Calculated properties

r2SCAN with HSE06 band edges predicts that zirconium substituting for dysprosium (Zr_Dy) in rhombohedral RbDyO2 in R-3m (in the growth that favours it most) (remark: further charges may be stable) has an E_form at the VBM (q = +1) of -3.33 eV and an E_form at the VBM (q = 0) of 1.21 eV. r2SCAN with HSE06 band edges predicts that fluorine substituting for sulfur (F_S) in rhombohedral RbPt2S3 in R-3m (in the growth that favours it most) has an E_form at the VBM (q = +1) of 1.30 eV, an E_form at the VBM (q = 0) of 2.35 eV and an E_form at the VBM (q = -1) of 4.02 eV. r2SCAN with HSE06 band edges gives a vacancy on the antimony sublattice (V_Sb) in trigonal Li3SmSb2 in P-3m1 (in the growth that favours it most) (remark: further charges may be stable) an E_form at the VBM (q = +2) of 1.12 eV, an E_form at the VBM (q = +1) of 0.65 eV and an E_form at the VBM (q = 0) of 0.72 eV. r2SCAN with HSE06 band edges gives a vacancy on the nitrogen sublattice (V_N) in orthorhombic Mg3MoN4 in Pmn2_1 (site 4b at 0.23 0.68 0.6, in equilibrium with the phases into which the crystal would decompose) (remark: further charges may be stable) an E_form at the VBM (q = +3) of -0.69 eV, an E_form at the VBM (q = +2) of -0.90 eV, an E_form at the VBM (q = +1) of -0.04 eV, an E_form at the VBM (q = 0) of 3.03 eV, an E_form at the VBM (q = -1) of 6.63 eV and an E_form at the VBM (q = -2) of 11.26 eV. r2SCAN with HSE06 band edges predicts that lanthanum substituting for strontium (La_Sr) in orthorhombic strontium magnesium tetrafluoride in Cmc2_1 (in the growth that favours it most) (remark: further charges may be stable) has an E_form at the VBM (q = +1) of -7.00 eV. r2SCAN+rVV10 with HSE06 band edges predicts that Bi on Sc's site in BiScTe3 in R3m (in the growth that favours it most) (remark: further charges may be stable) has an E_form at the VBM (q = 0) of -0.05 eV. r2SCAN with HSE06 band edges gives fluorine substituting for selenium (F_Se) in cubic CdZn3Se4 in P-43m (in the growth that favours it most) an E_form at the VBM (q = +1) of -0.15 eV, an E_form at the VBM (q = 0) of 1.92 eV and an E_form at the VBM (q = -1) of 3.44 eV. r2SCAN with HSE06 band edges predicts that interstitial Sb in Ga8SbAs7 in F-43m (in the growth that favours it most) has an E_form at the VBM (q = +1) of 3.82 eV and an E_form at the VBM (q = 0) of 3.83 eV. r2SCAN with HSE06 band edges gives nitrogen substituting for selenium (N_Se) in monoclinic Sr2Sb2O2Se3 in C2/m (site 4i at 0.37 0 0.3, in the growth that favours it most) (remark: By its imaginary polar vibration the perfect crystal would distort at 0 K, and these numbers are for the undistorted form) an E_form at the VBM (q = 0) of 2.85 eV and an E_form at the VBM (q = -1) of 2.85 eV. r2SCAN with HSE06 band edges predicts that an oxygen self-interstitial (O_i) in hexagonal perovskite Ba5Ta4O15 (in the growth that favours it most) has an E_form at the VBM (q = +1) of 1.47 eV, an E_form at the VBM (q = 0) of 2.62 eV and an E_form at the VBM (q = -1) of 6.70 eV. r2SCAN with HSE06 band edges predicts that iron substituting for titanium (Fe_Ti) in rutile titanium(IV) oxide in P4_2/mnm (in the growth that favours it most) (remark: further charges may be stable) has an E_form at the VBM (q = +3) of 0.14 eV, an E_form at the VBM (q = +1) of 0.06 eV, an E_form at the VBM (q = 0) of 1.04 eV, an E_form at the VBM (q = -1) of 2.16 eV and an E_form at the VBM (q = -2) of 4.71 eV. r2SCAN with HSE06 band edges predicts that magnesium substituting for bismuth (Mg_Bi) in alpha-bismuth sesquioxide (site 4e at 0.02 0.18 0.36, in the growth that favours it most) (remark: further charges may be stable) has an E_form at the VBM (q = +1) of 1.34 eV and an E_form at the VBM (q = -1) of 2.53 eV. r2SCAN+rVV10 with HSE06 band edges gives interstitial S in Pd3P2S8 in P-3m1 (in the growth that favours it most) an E_form at the VBM (q = +2) of 0.32 eV, an E_form at the VBM (q = +1) of 0.78 eV, an E_form at the VBM (q = 0) of 1.48 eV and an E_form at the VBM (q = -1) of 3.54 eV. r2SCAN+rVV10 with HSE06 band edges predicts that manganese substituting for aluminum (Mn_Al) in zincblende aluminium antimonide (in the growth that favours it most) has an E_form at the VBM (q = -1) of 1.34 eV and an E_form at the VBM (q = -2) of 3.72 eV. r2SCAN with HSE06 band edges gives magnesium substituting for gallium (Mg_Ga) in chalcopyrite GaAlN2 (in the growth that favours it most) (remark: further charges may be stable) an E_form at the VBM (q = 0) of 2.13 eV and an E_form at the VBM (q = -1) of 2.96 eV. r2SCAN+rVV10 with HSE06 band edges predicts that nitrogen substituting for tellurium (N_Te) in orthorhombic ScSbTe3 in Pnma (site 4c at 0.49 0.25 0.62, in the growth that favours it most) has an E_form at the VBM (q = 0) of 1.72 eV and an E_form at the VBM (q = -1) of 1.73 eV.